[PET-MAD-S 1.6 (machine-learned potential)] In2Ga2SbP3 [Fmm2]: unit cell volume = 795.6 Å³, number of formula units Z = 4
[PBE+D3(BJ)] K5AuCS [R3m]: conventional cell volume (hexagonal axes) = 868.3 Å³, number of atoms in the cell = 24
[HSE06] C14 CaMg2: cell volume V = 343.2 Å³, number of formula units Z = 4
[MACE-MPA-0 (machine-learned potential)] Zn3PbSe4 [Pm-3m]: unit cell volume (Z = 1) = 177.8 Å³, volume per atom = 22.23 Å³
[r²SCAN+U] α-NaFeO2: unit cell volume (hexagonal axes, Z = 3) = 127.4 Å³
[PBE+D3(BJ)] TiReSe4 [P-6m2]: cell volume V (Z = 1) = 121.4 Å³
[SevenNet-0 (machine-learned potential)] Y2CoPt3Si4 [P-4m2]: unit-cell volume = 167.9 Å³, number of formula units Z = 1, volume per atom = 16.79 Å³
[r²SCAN] Zr6PtZn5 [Immm]: unit cell volume = 442.3 Å³, number of atoms in the cell = 24
[r²SCAN] Na2Pt3O4 [Immm]: cell volume V = 227.7 Å³, number of atoms in the cell = 18
[PET-OMat-S (machine-learned potential)] CoFe [P2/c]: unit cell volume (Z = 4) = 91.04 Å³
[r²SCAN] Co3Ir [P6_3/mmc]: volume of the conventional unit cell = 94.24 Å³, number of formula units Z = 2
[PBEsol] FeMn2TiO6 [R3]: conventional cell volume (hexagonal axes, Z = 3) = 295.7 Å³
[PBEsol] Cu2CoMnO4 [I-4m2]: unit cell volume = 149.8 Å³, number of atoms in the cell = 16, volume per atom = 9.362 Å³
[PBE+D3] BaV2O6·H2O [P2_12_12_1]: cell volume (Z = 4) = 656.2 Å³, volume per atom = 13.67 Å³
[LDA] hcp Al: unit cell volume = 32.04 Å³, number of atoms in the cell = 2, volume per atom = 16.02 Å³
[PBEsol] SnPb4S2Te3 [I4mm]: volume of the unit cell (20 atoms) = 600.7 Å³
[vdW-DF2] Pd3In4 [R-3m]: conventional cell volume (hexagonal axes, 21 atoms) = 518.3 Å³
[PBE+D3(BJ)] CdSnSeTe [Pmm2]: unit-cell volume = 112.8 Å³, number of formula units Z = 1
[PBE] KLaTi2O6 [P4/mmm]: cell volume V (Z = 1) = 122.0 Å³
[r²SCAN+U] Cr16O25 [P-3]: cell volume = 439.5 Å³, number of formula units Z = 1
[r²SCAN+rVV10] ScBi [P6_3/mmc]: unit cell volume = 109.1 Å³, number of formula units Z = 2
[PBE] CeMoO4Cl [Pc]: unit cell volume (Z = 4) = 449.4 Å³, volume per atom = 16.05 Å³
[r²SCAN] Zn2AuInTe4 [I-4]: unit cell volume = 493.0 Å³, number of atoms in the cell = 16
[r²SCAN] alpha-SnWO4: unit cell volume (Z = 4) = 330.7 Å³, volume per atom = 13.78 Å³
[r²SCAN] Sc5Ti3N8 [R-3m]: unit cell volume (hexagonal axes, Z = 3) = 505.9 Å³, volume per atom = 10.54 Å³
[r²SCAN+rVV10] Hf5Sn2Te4S8 [C2/m]: unit cell volume (38 atoms) = 1040 Å³
[LDA] Cr2Pt3 [I4/mmm] (remark: doubtful): conventional cell volume (Z = 2) = 132.7 Å³, volume per atom = 13.27 Å³
[HSE06] Be15InGe16P32 [P-4]: unit cell volume = 1132 Å³, number of formula units Z = 1, volume per atom = 17.68 Å³
[SevenNet-0 (machine-learned potential)] Ta4V2MnCo5 [Amm2]: unit cell volume = 321.5 Å³, number of formula units Z = 2, volume per atom = 13.40 Å³
[r²SCAN] PrZn2Ge2 [I4/mmm]: unit-cell volume (Z = 2) = 194.8 Å³, volume per atom = 19.48 Å³
[PBE0] Ca(BF4)2 [I-4m2]: cell volume = 276.3 Å³, number of formula units Z = 2, volume per atom = 12.56 Å³
[OFR2] Ca4SbS2Cl [I4/mmm]: cell volume V = 403.6 Å³, number of formula units Z = 2